Formula	Space group	Functional	Remark	Result
Rb2KInF6	Fm-3m	DFT (r2SCAN)	-	cell volume V 760.1 Å³; number of atoms in the cell 40
vanadium dioxide (VO₂)	I4/m	PET-OMat-S (machine-learned potential)	doubtful: it relaxed to a cell whose proportions differ from the given one's by over 8%	cell volume V 303.6 Å³; number of atoms in the cell 24
LiTlZnSe₂	C2/m	DFT (r2SCAN)	-	cell volume V (20 atoms) 482.8 Å³
CaMg₁₄FeSi₈O₃₂	P1̄	r2SCAN+U	-	cell volume V (56 atoms) 590.8 Å³; volume per atom 10.55 Å³
AgCO₃	R3̄c	DFT (r2SCAN)	-	cell volume V (hexagonal axes) 342.0 Å³; number of atoms in the cell 30
Zr₂PtSi₂	Immm	PET-OMat-S (machine-learned potential)	-	cell volume V 171.2 Å³; number of formula units Z 2
Sr₂Bi₂ICl	P4/nmm	rev-vdW-DF2	-	cell volume V 409.7 Å³; number of formula units Z 2
SrCuNiF₆	C2	hybrid DFT (HSE06)	-	cell volume V (Z = 2) 255.2 Å³
Ga₃Al₂As₅	Cm	DFT (PBE)	-	cell volume V 477.6 Å³; number of formula units Z 2
SrIrGe3	Fmm2	DFT (PBEsol)	-	cell volume V 397.7 Å³; number of formula units Z 4; volume per atom 19.89 Å³
ScMnSi	P4/nmm	r2SCAN+rVV10	-	cell volume V 95.98 Å³; number of atoms in the cell 6; volume per atom 16.00 Å³
Mg₂STe	P3m1	PET-OMAD-S (machine-learned potential)	-	cell volume V 110.0 Å³; number of formula units Z 1
AgCuS₃	C2/c	DFT (r2SCAN)	-	cell volume V 783.6 Å³; number of atoms in the cell 40
α-PbO2-type SnO2	Pbcn	DFT (PBE)	-	cell volume V (12 atoms) 147.0 Å³; volume per atom 12.25 Å³
RbFeO₆Cl	P312	MACE-MPA-0 (machine-learned potential)	-	cell volume V 145.3 Å³; number of formula units Z 1
Pb₂GeSiTe₈	C2/m	MACE-MPA-0 (machine-learned potential)	-	cell volume V 829.5 Å³; number of formula units Z 2
Hf₅Cr	Cmmm	DFT (PBEsol)	-	cell volume V 238.0 Å³; number of atoms in the cell 12
Zn₂HgO₃	R3̄m	DFT (r2SCAN)	-	cell volume V (hexagonal axes) 216.4 Å³; number of atoms in the cell 18
Mg₂SeS	R3̄m	hybrid DFT (HSE06)	-	cell volume V (hexagonal axes, 12 atoms) 227.0 Å³
beta-tellurium trioxide	-	DFT (r2SCAN)	-	cell volume V (hexagonal axes, 24 atoms) 275.6 Å³
In4PNAs2	Pm	DFT (PBEsol)	-	cell volume V 191.1 Å³; number of formula units Z 1; volume per atom 23.89 Å³
manganese selenide (MnSe)	Cmc2₁	DFT (r2SCAN)	-	cell volume V (8 atoms) 200.2 Å³; volume per atom 25.02 Å³
Ti₂CSe	P6₃/mmc	DFT (r2SCAN)	-	cell volume V (Z = 2) 107.4 Å³
AuHgPb₈	C222	DFT (PBE)	-	cell volume V 622.3 Å³; number of formula units Z 2
Rb2VMo3O12	C2	PBE+U	-	cell volume V (Z = 2) 556.6 Å³
titanium dioxide (TiO₂)	Pnma	DFT (PBEsol)	-	cell volume V 198.1 Å³; number of formula units Z 4
YPd₂Al₃	P6/mmm	DFT (r2SCAN)	-	cell volume V 104.6 Å³; number of formula units Z 1
Co₅Pd₃	P4/mmm	DFT (r2SCAN)	-	cell volume V 100.2 Å³; number of atoms in the cell 8
TiPtSi	Pnma	DFT (PBEsol)	-	cell volume V 175.2 Å³; number of atoms in the cell 12
Ti₃MoSi₂C₆	C2	DFT (r2SCAN)	-	cell volume V 291.5 Å³; number of formula units Z 2
PTO (PbTiO₃)	R3m	optB88-vdW	-	cell volume V (hexagonal axes) 190.0 Å³; number of atoms in the cell 15
TiNb3Ru	R3m	DFT (LDA)	-	cell volume V (hexagonal axes) 236.3 Å³; number of atoms in the cell 15